DFT results

HfTi2In (P4/mmm, No. 123) was studied in optB88-vdW, where its unit cell volume equals 77.12 Å³ and its number of formula units Z equals 1.
Within DFT-PBEsol, TiNi2Cu (Pmmn, No. 59) is found to have a volume of the conventional unit cell of 93.20 Å³ and a number of atoms in the cell of 8.
Within DFT-PBEsol, CsHSe (P2_1/m, No. 11) is found to have a cell volume V (6 atoms) of 194.8 Å³.
Within DFT-HSE06, V4SiC2P (P-6m2, No. 187) is found to have a conventional cell volume (8 atoms) of 86.77 Å³.
Within DFT (LDA), HfTi2S6 (P-31m, No. 162) is found to have a unit cell volume (9 atoms) of 165.6 Å³.
Sr2Nb5O9 (P4/mmm) was studied in DFT-r2SCAN, where its cell volume V equals 207.4 Å³ and its number of formula units Z equals 1.
Within DFT-r2SCAN, dicalcium silicide (Fm-3m, No. 225) is found to have a volume of the unit cell of 367.1 Å³ and a number of atoms in the cell of 12.
Within DFT-r2SCAN, W2VC3 (Cm, No. 8) is found to have a volume of the conventional unit cell of 120.4 Å³ and a number of atoms in the cell of 12.
CeNiGa2 (Cmmm) was studied in DFT-r2SCAN, where its cell volume V (Z = 4) equals 303.2 Å³ and its volume per atom equals 18.95 Å³.
Ti3GaN4 (Pm-3m, No. 221) was studied in DFT-PBE, where its conventional cell volume equals 78.12 Å³ and its number of formula units Z equals 1.
Within r2SCAN+rVV10, Bi2PtIr2Te4 (P-3m1, No. 164) is found to have a unit cell volume (9 atoms) of 224.6 Å³ and a volume per atom of 24.96 Å³.
Within DFT-r2SCAN, Rb2Mn6CuP5 (I4mm, No. 107) is found to have a volume of the unit cell (28 atoms) of 580.7 Å³ and a volume per atom of 20.74 Å³.
TaWSi2As2 (P4mm, No. 99) was studied in HISS, where its unit cell volume equals 92.22 Å³ and its number of atoms in the cell equals 6.
Within MACE-MPA-0+D3(BJ) (machine-learned potential), LaBiO4 (C2/c, No. 15) is found to have a unit cell volume of 358.0 Å³, a number of atoms in the cell of 24 and a volume per atom of 14.92 Å³.
SrAgBi (F-43m) was studied in DFT-PBEsol, where its unit cell volume equals 353.1 Å³, its number of atoms in the cell equals 12 and its volume per atom equals 29.42 Å³.
Within DFT-PBEsol, Sr2HfTiO6 (P4/mmm, No. 123) is found to have a unit-cell volume of 128.4 Å³, a number of formula units Z of 1 and a volume per atom of 12.84 Å³.
Within DFT-PBEsol, Ta2Pb (I4/mmm) is found to have a unit cell volume of 116.6 Å³, a number of atoms in the cell of 6 and a volume per atom of 19.44 Å³.
MgIn3 (R-3m, No. 166) was studied in DFT-PBE, where its unit cell volume (hexagonal axes) equals 304.7 Å³ and its number of atoms in the cell equals 12.
FeV2O6 (P2_1/c, No. 14) was studied in r2SCAN+U, where its volume of the unit cell (36 atoms) equals 357.5 Å³.
Within r2SCAN+U, La4MgFe2O12 (R-3, No. 148) is found to have a unit-cell volume (hexagonal axes) of 666.9 Å³, a number of formula units Z of 3 and a volume per atom of 11.70 Å³.
Within DFT-r2SCAN, Ba2Cu2Se3 (P42_12, No. 90) is found to have a conventional cell volume of 2117 Å³, a number of formula units Z of 10 and a volume per atom of 30.24 Å³.
Gd7YNb8O32 (C2) was studied in DFT-r2SCAN, where its unit cell volume equals 1214 Å³, its number of atoms in the cell equals 96 and its volume per atom equals 12.65 Å³.
tantalum triselenide (P2_1/m, No. 11) was studied in optB86b-vdW, where its volume of the unit cell (Z = 8) equals 689.6 Å³.
Within r2SCAN+U+rVV10, Mn2CrBr2Cl4 (Pnnm) is found to have a cell volume V of 426.6 Å³ and a number of atoms in the cell of 18.